Compound  Symmetry  Method  Unit cell volume (1 atom) [Å³]
Si  Pm-3m  PBE  16.19